First-principles data

| formula | space group | functional | result |
|---|---|---|---|
| CeNCl | R3̄m, No. 166 | r2SCAN+rVV10 | exfoliation energy (E_exf) 14.2 meV/Å^2; exfoliation energy 31 meV atom⁻¹; single-layer ionisation potential 6.70 eV; depth of the monolayer conduction band minimum below the vacuum level 5.48 eV |
| Mn₃(SeO₃)₄ | P1̄, No. 2 | r2SCAN+U+rVV10 | exfoliation energy (E_exf) 22.4 meV/Å^2 |
| Nb₂Te₆I | P2₁/c, No. 14 | r2SCAN+rVV10 | exfoliation energy (E_exf) 20.1 meV/Å^2; exfoliation energy 93 meV atom⁻¹; single-layer ionisation potential 5.00 eV |
| C₁₂H₁₂CaN₂O₈ | P2₁/c, No. 14 | r2SCAN+rVV10 | exfoliation energy (E_exf) 28.7 meV/Å^2; exfoliation energy 35 meV atom⁻¹; E_exf (unrelaxed layer) 35.9 meV/Å^2; single-layer ionisation potential 6.08 eV |
| TaOAt₂ | C2/m, No. 12 | r2SCAN+rVV10 | exfoliation energy (E_exf) 18.0 meV/Å^2; exfoliation energy 67 meV atom⁻¹; single-layer ionisation potential 4.61 eV |
| Ta2CS2 | P-3m1 | r2SCAN+rVV10 | exfoliation energy (E_exf) 24.9 meV/Å^2; exfoliation energy 46 meV atom⁻¹; monolayer DOS at E_F 0.26 per eV per atom; work function of the layer 5.57 eV; monolayer thickness between outermost atomic centers 5.58 Å |
| HgC₄N₂H₄Br₂ | C2/m, No. 12 | r2SCAN+rVV10 | exfoliation energy (E_exf) 18.2 meV/Å^2; exfoliation energy 42 meV atom⁻¹; single-layer ionisation potential 5.86 eV |
| stannous telluride | Pnma, No. 62 | r2SCAN+rVV10 | exfoliation energy (E_exf) 28.1 meV/Å^2; exfoliation energy 148 meV atom⁻¹; single-layer ionisation potential 4.21 eV |
| Cd2BrCl3 | Pm | r2SCAN+rVV10 | exfoliation energy (E_exf) 11.9 meV/Å^2; exfoliation energy 51 meV atom⁻¹; vacuum level difference between the two sides of the monolayer 0.08 eV; monolayer thickness between outermost atomic centers 3.05 Å; monolayer strain on release from the crystal -0.2 % |
| BaNi2 | P21/m | r2SCAN+rVV10 | exfoliation energy (E_exf) 32.6 meV/Å^2; exfoliation energy 101 meV atom⁻¹; monolayer DOS at E_F 0.99 per eV per atom; work function of the layer 2.54 eV; net magnetic moment of the monolayer 0.94 μB per formula unit |
| CrSeBr | Pmmn | r2SCAN+rVV10 | exfoliation energy (E_exf) 15.7 meV/Å^2; exfoliation energy 48 meV atom⁻¹; single-layer ionisation potential 6.33 eV; depth of the monolayer conduction band minimum below the vacuum level 5.66 eV |
| CaB5O8(OH)·H2O | P21/c | r2SCAN+rVV10 | exfoliation energy (E_exf) 41.4 meV/Å^2; exfoliation energy 40 meV atom⁻¹; E_exf (unrelaxed layer) 52.7 meV/Å^2; single-layer ionisation potential 7.65 eV |
| SbP2O6F2 | P-3 | r2SCAN+rVV10 | exfoliation energy (E_exf) 12.8 meV/Å^2; exfoliation energy 26 meV atom⁻¹; single-layer ionisation potential 6.13 eV |
| NbTeBr | C2/m | r2SCAN+D4 | exfoliation energy (E_exf) 13.9 meV/Å^2 |
| 1T-titanium disulphide | P3̄m1, No. 164 | r2SCAN+D4 | exfoliation energy (E_exf) 17.5 meV/Å^2; E_exf (no vdW term) 5.34 meV/Å^2 |
| Na₂Se·5H₂O | Cmcm, No. 63 | r2SCAN+rVV10 | exfoliation energy (E_exf) 54.8 meV/Å^2; exfoliation energy 86 meV atom⁻¹; E_exf (unrelaxed layer) 69.3 meV/Å^2; single-layer ionisation potential 4.31 eV |